crystal; symmetry; theory; result
CuAl2; Cmmm; EAM (force field); "unit-cell volume 182.9 Å³; number of formula units Z 4"
Ta₂ZrN; P4/nmm; DFT (PBEsol); "unit-cell volume 120.5 Å³; number of formula units Z 2; volume per atom 15.06 Å³"
SrNaAs; F4̄3m; PBEsol+D3(BJ); "unit-cell volume 348.0 Å³; number of formula units Z 4"
In₃Ti₂La; P4/mmm; PET-OMat-S (machine-learned potential); "unit-cell volume 139.1 Å³; number of formula units Z 1; volume per atom 23.18 Å³"
BaLi₄Te₃; R3̄m; r2SCAN meta-GGA; "unit-cell volume (hexagonal axes, Z = 3) 683.8 Å³; volume per atom 28.49 Å³"
KTlHg2Sb2; P-3m1; DFT (PBEsol); "unit-cell volume (6 atoms) 190.4 Å³; volume per atom 31.74 Å³"
TaSTe; P6̄m2; DFT-LDA; "unit-cell volume 127.2 Å³; number of atoms in the cell 6; volume per atom 21.19 Å³"
Ag10Au2In3Bi; Pmmm; MACE-MPA-0 (machine-learned potential); unit-cell volume (Z = 1) 313.8 Å³